Simulation summary

Calculations on Ba2 Cu3 O6 in #10 with r²SCAN shifted to the HSE06 gap yield a calculated onset above band gap of 0.02 eV, an onset of direct absorption at 10 per μm of 1.85 eV and an efficiency of an ideal solar cell 0.5 μm thick by direct absorption of 28.3 %.
Calculations on NaPdUSe3 in Cmcm with DFT (r2SCAN) yield a field gradient Vzz (Na) of 0.23 ×10²¹ V/m², a field gradient's asymmetry (Na) of 0.11, a quadrupole coupling size (Na) of 0.583 MHz and a highest NQR line (Na) of 0.292 MHz.
Calculations on As4 K2 Mg3 Si1 in #21 with r²SCAN+rVV10 yield a mean Bader basin volume (K) of 23.2 Å³, a mean Bader basin volume (Mg) of 6.7 Å³, a mean Bader basin volume (Si) of 15.8 Å³ and a mean Bader basin volume (As) of 43.2 Å³.
Calculations on YbIrGe3 in I4mm with DFT (r2SCAN) yield an interband ε2 (0.5 eV) of 70, an interband ε2 (0.75 eV) of 51, an interband ε2 (1 eV) of 36, an interband ε2 (1.25 eV) of 31, an interband ε2 (1.5 eV) of 30 and an interband ε2 (2 eV) of 20.